DFT results

1. Ir<sub>5</sub>Co<sub>7</sub> (P3m1): TM (remark: not the ground state) magnetic moment 13.34 μB per formula unit
2. KBC<sub>6</sub>H<sub>2</sub> (C2/m): r2SCAN meta-GGA net moment 0.00 μB/formula unit
3. La<sub>3</sub>BiO<sub>6</sub> (Ibca): r2SCAN meta-GGA net magnetic moment per f.u. 0.00 μ_B
4. La<sub>2</sub>O<sub>2</sub>(CN<sub>2</sub>) (Fmmm): r²SCAN+rVV10 magnetic moment per formula unit 0.00 μB
5. Co<sub>3</sub>InN (Pm-3m): r²SCAN+SOC net moment 3.23 μB/formula unit
6. TmAuSn (F-43m): r2SCAN meta-GGA (remark: 4f moments left out) net magnetisation 0.00 μB per formula unit
7. Mn<sub>2</sub>RhTe<sub>6</sub> (P-31m): r2SCAN meta-GGA net moment 0.00 μB/formula unit
8. SrLa<sub>3</sub>Te<sub>4</sub> (Cmmm): r2SCAN meta-GGA net magnetic moment 0.00 μB per formula unit
9. Rb2HgSiTe4 (C2): r²SCAN+rVV10 magnetic moment per formula unit 0.00 μB
10. Ac<sub>2</sub>MgSiO<sub>6</sub> (Fm-3m): r2SCAN meta-GGA total spin moment 0.00 μB/formula unit
11. CaMn<sub>2</sub>Bi<sub>2</sub> (P-3m1): r²SCAN+rVV10 magnetic moment per formula unit 0.00 μB
12. Cs<sub>2</sub>Pt<sub>3</sub>CdTl<sub>4</sub> (R-3m): r2SCAN meta-GGA net moment 0.00 μB/formula unit
13. HfSe<sub>2</sub>S (P2<sub>1</sub>/m): r2SCAN meta-GGA net magnetic moment 0.00 μB per formula unit
14. Lu<sub>2</sub>Mn<sub>3</sub>RuSi<sub>4</sub> (C2/m): r2SCAN meta-GGA total magnetic moment 0.26 μB/formula unit
15. ilmenite-type MnGeO3 (R-3): r2SCAN meta-GGA magnetic moment per formula unit 0.00 μB
16. O'3-NaNiO2 (C2/m): r2SCAN meta-GGA (remark: not the ground state) magnetic moment 0.00 μB/formula unit
17. Nb<sub>2</sub>MnRu<sub>5</sub>C<sub>2</sub> (P4/mbm): DFT (PBE) magnetic moment per formula unit 0.00 μB
18. CdZnSn<sub>2</sub>Sb<sub>4</sub> (I-4): r²SCAN+rVV10 magnetic moment per formula unit 0.00 μB
19. CsZr4In2Ga2 (Cmmm): r2SCAN meta-GGA net magnetic moment 0.00 μB/formula unit
20. Si<sub>4</sub>O<sub>8</sub>(O<sub>2</sub>) (P1): r²SCAN+rVV10 magnetic moment 1.00 μB per formula unit
21. NaCuAl<sub>2</sub>Te<sub>4</sub> (I-42m): HSEsol magnetic moment per formula unit 0.00 μB
22. GdGaO<sub>3</sub> (Pnma): r2SCAN meta-GGA net magnetic moment per f.u. 0.00 μ_B
23. ZnIn<sub>2</sub>GeO<sub>6</sub> (R3): r2SCAN meta-GGA total magnetic moment 0.00 μB/formula unit
24. ZnAl<sub>6</sub>SiP<sub>8</sub> (Imm2): LAK total spin moment 0.00 μB/formula unit
25. Cu<sub>3</sub>NiO(PO<sub>4</sub>)<sub>2</sub> (P2<sub>1</sub>/c): r²SCAN+U magnetic moment 0.00 μB/formula unit
26. CuGaSe<sub>2</sub> (P2/m): rev-vdW-DF2 total magnetic moment per formula unit 0.00 μB
27. MoTiNa₂O₆ (R3, #146): r²SCAN+U total spin moment 0.00 μB per formula unit
28. Li<sub>2</sub>CdGe (F-43m): r2SCAN meta-GGA net magnetic moment 0.00 μB/formula unit
29. RuSe2 (Pa-3): r2SCAN meta-GGA net magnetic moment 0.00 μB/formula unit
30. Ti<sub>2</sub>Rh (I4/mmm): r2SCAN meta-GGA net magnetic moment per f.u. 0.00 μ_B
31. full-Heusler FeCo<sub>2</sub>Ga: r²SCAN+rVV10 magnetic moment per formula unit 5.13 μB
32. NiTe<sub>2</sub>V<sub>2</sub>O<sub>10</sub> (P-1): r2SCAN meta-GGA (remark: other calculations of this phase find no net moment) magnetic moment per formula unit 2.00 μB